Computed values

[r2SCAN] LaAgOS (P4/nmm): unit-cell volume (8 atoms) = 150.6 Å³
[r2SCAN+U] CrV2O4 (Imma, #74): cell volume (28 atoms) = 299.0 Å³, volume per atom = 10.68 Å³